Simulation summary

r²SCAN predicts that W2AlGaS8 [Cm] has a mean distance from Al to its 5 nearest neighbours of 2.342 Å and a mean distance from Ga to its 5 nearest neighbours of 2.377 Å.